DFT results

Within r2SCAN meta-GGA, La4AgC in C2/c is found to have a states at the Fermi level of 1.10 per eV per atom.
CaPtGe2 in R-3m was studied in vdW-DF3-opt1, where its density of states within about 0.2 eV of the Fermi level equals 0.323 states/eV per atom and its mean Fermi velocity equals 7.168 10⁵ m/s.
Within HSE06 hybrid DFT, Fr2PaI6 in Fm-3m is found to have a calculated least direct gap of 3.21 eV.
Within r²SCAN+rVV10, Ba6NiPd2 in C2/m is found to have a field gradient Vzz (Ni) of -0.42 ×10²¹ V/m², a field gradient's asymmetry (Ni) of 0.08, a quadrupole coupling size (Ni) of 1.66 MHz, a highest NQR line (Ni) of 0.833 MHz, a field gradient Vzz (Pd) of -1.31 ×10²¹ V/m² and a field gradient's asymmetry (Pd) of 0.11.
Within r2SCAN meta-GGA, Cs2KCu44Ag6 in P3 is found to have an elongation of the equilibrium shape of 1, a flatness of the equilibrium shape of 10.99 and a share of the equilibrium shape on its main form of face of 85 %.
KC4Bi2Se in P2/m was studied in r²SCAN+rVV10, where its volume equals 21.2 Å³/atom.
BaPt3Ga2 in P6/mmm was studied in r2SCAN meta-GGA, where its unscreened plasma energy of free electrons equals 5.35 eV, its least unscreened plasma energy over polarisations equals 3.16 eV, its lowest plasmon equals 12.58 eV, its plasmonic quality −ε1/ε2 at 633 nm equals 0.71, its sunlight absorbed by an opaque piece equals 34 % and its daylight through a 10 nm film equals 35 %.
Within r²SCAN+rVV10, C2H11N2O4P in P21/c is found to have an electrons per atom (filled shells, O 2p) of 5.1, a band centre from the valence band top (filled shells, O 2p) of -2.31 eV, an electrons per atom (filled shells, N 2p) of 4.0 and a band centre from the valence band top (filled shells, N 2p) of -6.52 eV.
CaAg3F6 in Cmmm was studied in r²SCAN shifted to the HSE06 gap, where its calculated onset above band gap equals 0.00 eV, its onset of direct absorption at 10 per μm equals 1.65 eV and its efficiency of an ideal solar cell 0.5 μm thick by direct absorption equals 29.1 %.
CoNiBeB in F-43m was studied in r2SCAN meta-GGA, where its bulk modulus equals 252 GPa.
Na2SrBr2Cl2 in C2/m was studied in r²SCAN+rVV10, where its formation energy equals -2.20 eV/atom.
CaLa2Se4 in Cmcm was studied in r²SCAN+rVV10, where its quadrupole coupling size (La) equals 19.0 MHz and its highest NQR line (La) equals 4.03 MHz.